First-principles data

formula	symmetry	system	theory	calculated absorber band gap in the cell [eV]
Zn4In2AsPTe4	Pmm2, orthorhombic	light: sun, lifetime: 1, gap: HSE06, bands: semilocal	HSE06, with r2SCAN's spin-orbit correction	1.46